{"compound": "CdZn4Se4S", "space_group": "Imm2, orthorhombic", "system": "(100)-oriented surface, terminated by CdZn4Se4S over CdZn4Se4S", "method": "r2SCAN meta-GGA", "average surface stress (fxx + fyy)/2 (positive in tension) [N/m]": 0.3}